Computed values

With HSE, we obtain for SrZrN2 (P4/nmm) a unit-cell volume of 135.0 Å³, a number of formula units Z of 2 and a volume per atom of 16.88 Å³.

Calculations on HfZrSi2O8 (C222, orthorhombic) with SevenNet-l3i5 (machine-learned potential) yield a conventional cell volume of 280.5 Å³, a number of formula units Z of 2 and a volume per atom of 11.69 Å³.

With GGA-PBE, we obtain for Pd3PtGeSi3 (Pm, monoclinic) a conventional cell volume of 124.2 Å³ and a number of atoms in the cell of 8.

With PET-MAD-S 1.6 (machine-learned potential), we obtain for VPd2 (Immm, orthorhombic) a unit cell volume (6 atoms) of 84.54 Å³.